First-principles data

Within DFT-HSE06, a TiHf3O8(1 0 -2) slab (space group P-1) (terminated by 5 O, with Hf2O beneath, from the bulk band edges) is found to have a surface ionization energy of 7.16 eV.
Within DFT-r2SCAN, VCa3N3 (space group Cmcm) is found to have a shear modulus of 54.7 GPa, a Young's modulus of 138 GPa, a Poisson ratio of 0.26, a density of 3.20 g/cm³, a hydrostatic bulk modulus of 94.4 GPa and a universal anisotropy index of 0.05.
Ca3Au2Sn (space group P4/mmm) was studied in DFT-r2SCAN, where its bulk modulus equals 52 GPa.
Zr6AlGa2N3 (space group C2/m) was studied in DFT-PBEsol, where its density of states within about 0.4 eV of the Fermi level equals 0.369 states/eV per atom.
Ga2ZnGd9 (space group Cmmm) was studied in DFT-HSE06, where its energy of formation equals -0.25 eV per atom.
Within DFT-r2SCAN, Y3Ni4In4 (space group Immm) is found to have a field gradient Vzz (In) of -10.1 ×10²¹ V/m², a field gradient's asymmetry (In) of 0.08, a quadrupole coupling size (In) of 188 MHz and a highest NQR line (In) of 31.4 MHz.
Within DFT-HSE06, a Na monovacancy (V(Na)) in Ga2Na2GeO6 (space group C2/m) (remark: further charges may be stable) is found to have a transition level above valence band (+1/0) of 0.42 eV, a transition level below conduction band (+1/0) of 4.73 eV, a transition level above valence band (0/-1) of 0.63 eV and a transition level below conduction band (0/-1) of 4.52 eV.
Within DFT-HSE06, Si2Se (space group Cmce) is found to have a calculated band gap of 0.16 eV.
LaCrOS2 (space group Pnma) (at 600 K) was studied in DFT-r2SCAN, where its frequency below which heat is carried in 100 nm grains (50%) equals 80 cm-1 and its frequency below which heat is carried in 100 nm grains (90%) equals 240 cm-1.
Within DFT-r2SCAN, Nb4CrSi3 (space group I4/mcm) is found to have a log moment slope with log volume of 1.91 and a hydrostatic bulk modulus of 187 GPa.
A neutral Au monovacancy (V(Au)) in InAuSr (space group Pnma) (Au-rich chemical potentials) was studied in DFT-r2SCAN, where its defect formation energy equals 1.74 eV.
Within r2SCAN with HSE06 band edges, interstitial O in YBS3O12 (space group C2/c) is found to have a transition level above valence band (-1/-2) of 3.97 eV and a transition level below conduction band (-1/-2) of 3.59 eV.
Within DFT-r2SCAN, InPdSc (space group P-62m) is found to have a colour CIELAB (L*) of 79, a colour CIELAB (a*) of 4, a colour CIELAB (b*) of 9 and a colour CIELAB (C*) of 10.
Within evGW0@PBEsol, Li2SiS3 (space group Cmc21) (at 4 GPa) is found to have a calculated band gap of 4.92 eV.
Within DFT-r2SCAN, CuTmGe (space group P63/mmc) is found to have a colour CIELAB (L*) of 79, a colour CIELAB (a*) of 1, a colour CIELAB (b*) of 17 and a colour CIELAB (C*) of 17.
ZnCdCsCl5 (space group C2/c) was studied in r2SCAN+rVV10, where its energy above hull equals 36 meV/atom, its cohesive energy equals 2.96 eV/atom and its density equals 3.51 g/cm³.
Within r2SCAN+rVV10, CoN2F2 (space group P-3m1) is found to have a mean Bader basin volume (Co) of 9.7 Å³, a mean Bader basin volume (N) of 15.6 Å³ and a mean Bader basin volume (F) of 13.5 Å³.
Within DFT-PBEsol, Co2CdP2 (space group I4/mmm) is found to have a lowest optical phonon at the zone centre (negative if imaginary) of 118.1 cm⁻¹.
Within DFT-r2SCAN, Rh6Zn5Sb (space group Immm) is found to have an interband ε2 (3 eV) of 12 and an interband ε2 (5 eV) of 4.8.
diamond (C) was studied in HISS (remark: without LO-TO splitting), where its top optical phonon equals 1430 cm⁻¹. In the lab, C (Fd-3m) shows a highest zone-centre phonon of 1332 cm⁻¹ (diamond, single crystal, Raman).
Within r2SCAN+rVV10 with HSE06 band edges, P-421m barium tritelluride (100) deposited on I41/amd NbBO4(110) is found to have a valence offset (film less substrate) of 3.12 eV and a conduction offset (film less substrate) of 0.20 eV.
Within r2SCAN+rVV10, a P63/mmc InGaO3(0001)/Fm-3m lithium selenide (110) stack is found to have a work of separation of 1.49 J/m², a shortest distance across of 1.92 Å and an interface dipole of 0.03 eV.
Mo2Zr3HfSi4 (space group Imma) was studied in DFT-HSE06 (remark: doubtful: it includes the strain energy of another functional's geometry), where its energy of formation equals -0.88 eV per atom.
Within r2SCAN + spin-orbit coupling, ScCo2IrB (space group P4/mmm) is found to have an orbital moments (spins along a, B) of 0.001 μB.